Computed values

With CAM-B3LYP+SOC, we obtain for Cd$_{2}$HgZnS$_{3}$Se (Pm, monoclinic) a unit cell volume of 200.0 Å³ and a number of formula units Z of 1. Calculations on Ga$_{6}$AlP$_{2}$As$_{5}$ (Cm, monoclinic) with DFT-PBE yield a unit cell volume (Z = 2) of 639.7 Å³. Calculations on ScRuIn (I4mm, tetragonal) with DFT-PBEsol yield a unit cell volume (6 atoms) of 105.9 Å³ and a volume per atom of 17.65 Å³. With SevenNet-0 (machine-learned potential), we obtain for TaNb$_{5}$As$_{2}$P$_{4}$ (Imm2, orthorhombic) a unit cell volume (Z = 2) of 403.5 Å³. Calculations on PbSn$_{3}$ (P$\bar{6}$m2, hexagonal) with DFT (r2SCAN) yield a unit cell volume of 124.6 Å³, a number of formula units Z of 1 and a volume per atom of 31.15 Å³. Calculations on GeS2 (P41212) with PET-MAD-S 1.6 (machine-learned potential) yield a unit cell volume of 286.5 Å³, a number of atoms in the cell of 12 and a volume per atom of 23.88 Å³. With hybrid DFT (HSE06), we obtain for Rb$_{2}$Ge$_{3}$Te$_{5}$ (C2/m, monoclinic) a unit cell volume of 735.5 Å³ and a number of formula units Z of 2. Calculations on FrAgO$_{2}$ (Cmcm, orthorhombic) with DFT-PBEsol yield a unit cell volume (Z = 4) of 393.7 Å³ and a volume per atom of 24.61 Å³. With r2SCAN+rVV10, we obtain for Al a unit cell volume of 63.44 Å³ and a number of atoms in the cell of 4. Calculations on Ba2Y2Sc4O11 (Amm2) with DFT-PBE yield a unit cell volume of 535.8 Å³ and a number of formula units Z of 2. With DFT (r2SCAN), we obtain for K$_{4}$CoO$_{2}$F$_{3}$ (P4/nmm, tetragonal) a unit cell volume of 340.0 Å³, a number of atoms in the cell of 20 and a volume per atom of 17.00 Å³. Calculations on HfVInC (P$\bar{3}$m1, trigonal) with DFT (r2SCAN) yield a unit cell volume (Z = 2) of 124.3 Å³ and a volume per atom of 15.54 Å³. Calculations on LaInTe$_{2}$ (R$\bar{3}$m, rhombohedral) with r2SCAN+rVV10 yield a unit cell volume (hexagonal axes, Z = 3) of 438.0 Å³ and a volume per atom of 36.50 Å³. With MACE-MPA-0 (machine-learned potential), we obtain for Nb$_{4}$Ti$_{3}$Mo$_{2}$ (P$\bar{3}$m1, trigonal) a unit cell volume (Z = 1) of 154.2 Å³. With DFT (r2SCAN), we obtain for Rh$_{2}$ZnIn$_{2}$ (Immm, orthorhombic) a unit cell volume of 172.4 Å³ and a number of atoms in the cell of 10. Calculations on BaSnS$_{2}$ (P2$_{1}$/c, monoclinic) with r2SCAN+rVV10 yield a unit cell volume (Z = 4) of 460.8 Å³ and a volume per atom of 28.80 Å³. With DFT-PBEsol, we obtain for Sr$_{2}$NbSnO$_{6}$ (I4/m, tetragonal) a unit cell volume of 272.7 Å³ and a number of atoms in the cell of 20. With HSE12s, we obtain for wurtzite InSb (P6$_{3}$mc, hexagonal) a unit cell volume of 139.5 Å³ and a number of atoms in the cell of 4. With DFT (r2SCAN), we obtain for NaCuO$_{2}$ (Cmc2$_{1}$, orthorhombic) a unit cell volume of 188.2 Å³ and a number of atoms in the cell of 16. With MACE-MPA-0 (machine-learned potential), we obtain for Sr$_{12}$SiGe$_{3}$O$_{4}$ (Pm, monoclinic) a unit cell volume of 516.1 Å³ and a number of atoms in the cell of 20. With DFT (r2SCAN), we obtain for ScBeSi (P6$_{3}$/mmc, hexagonal) a unit cell volume (Z = 2) of 90.42 Å³. With TM, we obtain for AlSb (P4$_{2}$/mnm, tetragonal) a unit cell volume (8 atoms) of 243.8 Å³ and a volume per atom of 30.47 Å³. With DFT (r2SCAN), we obtain for Ba2MgAu6Al (R-3m) a unit cell volume (hexagonal axes, Z = 3) of 753.0 Å³ and a volume per atom of 25.10 Å³. With r2SCAN+SOC, we obtain for Ba$_{2}$Ag$_{2}$AsBi (P$\bar{6}$m2, hexagonal) a unit cell volume of 184.3 Å³ and a number of formula units Z of 1. Calculations on C$_{8}$N$_{4}$S$_{6}$ (P$\bar{1}$, triclinic) with r2SCAN+D4 yield a unit cell volume (18 atoms) of 314.5 Å³ and a volume per atom of 17.47 Å³. With r2SCAN+rVV10, we obtain for Si$_{16}$S$_{31}$ (P1, triclinic) a unit cell volume (Z = 1) of 1031 Å³. With hybrid DFT (HSE06), we obtain for Cu2BeGeTe4 (I-42m) a unit cell volume (16 atoms) of 411.8 Å³. With DFT (r2SCAN), we obtain for NaYSi$_{2}$O (R$\bar{3}$m, rhombohedral) a unit cell volume (hexagonal axes, 30 atoms) of 632.4 Å³. Calculations on CoSnTe (Pbca, orthorhombic) with DFT (r2SCAN) yield a unit cell volume of 486.7 Å³ and a number of atoms in the cell of 24. With DFT (LDA), we obtain for SrCl$_{2}$ (Pnma, orthorhombic) a unit cell volume of 329.1 Å³, a number of atoms in the cell of 12 and a volume per atom of 27.42 Å³. Calculations on Ca$_{2}$Au$_{4}$CdSn (Amm2, orthorhombic) with DFT (r2SCAN) yield a unit cell volume of 358.2 Å³ and a number of formula units Z of 2. With HISS, we obtain for WMoSi2C4 (P3m1) a unit cell volume of 89.74 Å³ and a number of formula units Z of 1.